{"compound": "Li3LaP2", "space_group": "P-3m1", "method": "DFT (r2SCAN)", "volumetric mass density [g/cm^3]": 3.43, "formation energy with respect to competing phases [meV/atom]": -17, "cohesive energy per atom [eV/atom]": 3.73}